Simulation summary

monoclinic SnBa2S4 (space group P2_1/c) was studied in r2SCAN+rVV10, where its largest phonon frequency in the Brillouin zone equals 386 cm⁻¹, its frequency of the uppermost LO branch as q → 0 equals 383 cm⁻¹, its ⟨ωph⟩ equals 164 cm⁻¹, its Debye temperature from the mean phonon frequency equals 314 K, its largest frequency gap in the phonon band structure equals 92 cm⁻¹ and its ZPVE equals 30.5 meV per atom.